When Suzuki-type Li6VCl8 is calculated with PBEsol (remark: other calculations of this phase find no net moment), the total magnetic moment is 3.0 μB per formula unit.
When L12 TaRh3 [Pm-3m] is calculated with r2SCAN, the magnetic moment is 0.00 μB/formula unit.
We ran r2SCAN on Co2Rh [C2/m] and found that its magnetic moment is 4.88 μB/formula unit.
We ran r2SCAN on BaNiS2 [P4/nmm, No. 129] and found that its magnetic moment per formula unit is 0.00 μB.
We ran WC on NaMg14V [P-6m2] (remark: another spin order may be lower) and found that its net moment is 3.24 μB per formula unit.
When Cu3Cd2Zn2Al3Te8Se2 [P1, No. 1] is calculated with r2SCAN, the net magnetic moment is 0.00 μB per formula unit.
We ran r2SCAN on 1T-TiTe2 [P-3m1] and found that its total spin moment is 0.00 μB per formula unit.
When cubic CsFeO2 is calculated with r2SCAN+U+rVV10, the net magnetic moment per formula unit is 0.00 μB.
When LaAgAs2 [P4/nmm, No. 129] is calculated with PBEsol, the magnetic moment is 0.00 μB per formula unit.
We ran HSE06 on Ag2CdSiS4 [Pmn21] and found that its magnetic moment is 0.00 μB/formula unit.
We ran PBEsol on Ca2Co3Zn [R-3m] (remark: another spin order may be lower) and found that its net moment per formula unit is 3.15 μB.
When NaBi2O2Cl3 [I4/mmm, No. 139] is calculated with r2SCAN, the net moment is 0.00 μB/formula unit.
We ran HSE06 on Pd9Ni2Te [P4/mmm, No. 123] (remark: another spin order may be lower) and found that its magnetic moment is 5.00 μB/formula unit.
We ran r2SCAN+rVV10 on CsGaO2 [I-42d, No. 122] and found that its magnetic moment is 0.00 μB/formula unit.
We ran r2SCAN on CsNbWO6 [P212121, No. 19] and found that its total magnetic moment is 0.00 μB/formula unit.
When Ta3C2N [P63/mmc, No. 194] is calculated with r2SCAN, the net magnetic moment is 0.00 μB/formula unit.
We ran PBE on zinc molybdenum oxide (ZnMoO4) [P63mc, No. 186] and found that its total magnetic moment per formula unit is 0.00 μB.
When Rb4MnSe3 [P63/mmc, No. 194] is calculated with r2SCAN, the total magnetic moment is 0.00 μB/formula unit.
We ran r2SCAN on Mg6GeAsN2 [Fm-3m] (remark: the magnetic order is undecided) and found that its magnetic moment is 0.76 μB/formula unit.
We ran r2SCAN on Sc6GeS3 [P21/m, No. 11] and found that its total magnetic moment is 0.00 μB/formula unit.
When TiSn2O6 [P42/mnm, No. 136] is calculated with r2SCAN+U+rVV10, the magnetic moment per formula unit is 0.00 μB.
We ran r2SCAN on Mg4ZnO5 [C2/m] and found that its magnetic moment per formula unit is 0.00 μB.
When double perovskite Ba2CoWO6 is calculated with r2SCAN+D3, the magnetic moment per formula unit is 3.0 μB.
When CaNi15Zn24 [P-1, No. 2] is calculated with r2SCAN, the total spin moment is 0.00 μB/formula unit.